r2SCAN+rVV10 gives Fm-3m Rb2O (111) with a Pm-3m HoRh (111) overlayer (remark: this method failed a lab check: work of separation) a work of separation of 1.47 J/m2.
r2SCAN+rVV10 gives R-3m CdCl2 (0001) with a P6_3/mmc Er (10-10) overlayer, lattice match 2 (remark: this method failed a lab check: work of separation) a work of separation of 1.88 J/m2.